Formula, Symmetry, Functional, Unit-cell volume [Å³], Number of formula units Z, Volume per atom [Å³]
TiNb2Ru5Al2, "P4/mmm, No. 123", SOGGA, 142.2, 1, 14.22